## CuO [P4₂/mmc, tetragonal]
RPBE results
unit cell volume (4 atoms): 46.74 Å³
volume per atom: 11.69 Å³

## Na2Si2O5 [Ccc2]
SevenNet-0+D3(BJ) (machine-learned potential) results
cell volume (Z = 4): 496.6 Å³

## BiGaO2Te [I4mm]
DFT (LDA) results
unit cell volume (10 atoms): 167.5 Å³

## Rb₂Cu₃F₈ [C2/m, monoclinic]
r2SCAN+U results
conventional cell volume: 423.8 Å³
number of formula units Z: 2

## NaSr₄GdYAl(BO₃)₆ [P1, triclinic]
DFT-r2SCAN results
unit cell volume: 377.6 Å³
number of formula units Z: 1

## GdIn₃ [Pm-3m, cubic]
BLYP results
volume of the unit cell (4 atoms): 110.5 Å³
volume per atom: 27.63 Å³

## C₂GeSi₅ [Cm, monoclinic]
DFT-PBEsol results
unit-cell volume (16 atoms): 241.0 Å³

## Au3Bi [Pmmn]
DFT-PBE results
remark: doubtful: it relaxed to a cell whose proportions differ from the given one's by over 8%
unit cell volume (Z = 2): 171.8 Å³
volume per atom: 21.48 Å³

## KYTe₄ [P4/nbm, tetragonal]
DFT-HSE06 results
cell volume V: 412.2 Å³
number of atoms in the cell: 12

## LiZn2InO4 [I-42m]
DFT-HSE06 results
cell volume V: 197.8 Å³
number of atoms in the cell: 16
volume per atom: 12.36 Å³

## MoIr₂B₂ [P6₃/mmc, hexagonal]
DFT-r2SCAN results
unit cell volume: 116.4 Å³
number of formula units Z: 2

## AgAu₂N [P4/mmm, tetragonal]
PET-OMat-S (machine-learned potential) results
unit cell volume: 81.31 Å³
number of formula units Z: 1

## Heusler TiCo₂Sn [Fm-3m, cubic]
DFT-PBEsol results
cell volume (Z = 4): 216.4 Å³
volume per atom: 13.52 Å³

## Hf₂TeI₂ [R3m, rhombohedral]
rev-vdW-DF2 results
unit-cell volume (hexagonal axes): 409.5 Å³
number of atoms in the cell: 15

## ScZnGaAl [Pmmm, orthorhombic]
DFT (LDA) results
conventional cell volume (Z = 1): 62.73 Å³

## KTe [P6₃/mmc, hexagonal]
DFT-r2SCAN results
conventional cell volume (4 atoms): 166.9 Å³